Computed values

crystal, method, remark, static dielectric constant
"a-SiBCaON (25.5 at.% Si, 9.6 at.% B, 4.8 at.% Ca, 40.3 at.% O and 19.9 at.% N)", DFT (r2SCAN), a learned potential made the glass, 6.196
"a-ZrBaON (31.7 at.% Zr, 5.6 at.% Ba, 50.2 at.% O and 12.5 at.% N)", DFT (r2SCAN), a learned potential made the glass, 24.0
amorphous tantalum silicon hafnium oxide (Ta₀.₄₄Si₀.₃₁Hf₀.₂₅O₂.₂₂), DFT (r2SCAN), a learned potential made the glass, 13.299
a-Ta-Ba-O (cation ratio Ta:Ba = 87:13), DFT (r2SCAN), a learned potential made the glass, 18.887